Ba2Pd6GeAs [R-3m] by PBEsol → lowest optical-branch frequency at the BZ center (negative for an imaginary mode) 42.67 cm-1
Li2BaSiSe4 [I-42m], at 600 K by r2SCAN+rVV10 → κ_lat (a axis) 1.5 W/(m K), b-axis lattice thermal conductivity 1.5 W/(m K), lattice thermal conductivity along [001] 1.3 W/(m K)
CaCu5-type YCu5 [P6/mmm] by r2SCAN → bulk modulus K 124 GPa
Y3Sc4Ga4 [Immm] by r2SCAN → highest spin moment in any atom-centred sphere 0.26 μB
BaSrCa2P2O [I4mm] by PBEsol+D3 → V/N 24 Å3/atom
Ag3Cu3P2S8 [P1] by r2SCAN → Frohlich mass (hole) 0.88 m_0, Fröhlich effective mass for electrons 0.25 m_0
CaNi2Rh3 [P6/mmm] by r2SCAN → absorptive part of the interband relative permittivity at 0.5 eV 96, absorptive part of the interband relative permittivity at 0.75 eV 71, absorptive part of the interband relative permittivity at 1 eV 56, absorptive part of the interband relative permittivity at 1.25 eV 42, absorptive part of the interband relative permittivity at 1.5 eV 33, absorptive part of the interband relative permittivity at 2 eV 24
Nb5Se2 [I4/mmm] by r2SCAN+rVV10 → electronic DOS in a window of about ±0.4 eV centered on the Fermi energy 0.662 states/eV per atom
La6PtGa2 [P-62m] by r2SCAN → L* (CIELAB colour) 82, a* -1, color parameter b* 3, CIELAB chroma C* 3
Y2Ir [Pnma] by r2SCAN (remark: metallic, and in good metals electrons carry most of the heat) → Pugh's ductility index (B/G) 4.36, longitudinal wave velocity 3.43 km/s, transverse elastic wave velocity vt 1.44 km/s, average acoustic velocity 1.63 km/s, TD 167 K, amorphous limit of the lattice thermal conductivity 0.42 W/(m K)
Y2Nb4Ga3C3 [C2/c] by r2SCAN → gallium 4p band centre (filled states only, Fermi level at zero) -2.95 eV, number of electrons in occupied 2p states per C atom 3.1, carbon 2p band centre (filled states only, Fermi level at zero) -3.91 eV
Mg14TiCu [P-6m2] by r2SCAN → Ti 3d partial density of states at the Fermi level per eV per Ti atom 1.77, Cu 3d partial density of states at the Fermi level per eV per Cu atom 0.049